Computed values

## rubidium cadmium fluoride (Rb3Cd2F7) (I4/mmm, No. 139)
DFT (r2SCAN) results
formation energy from the elements: -2.74 eV per atom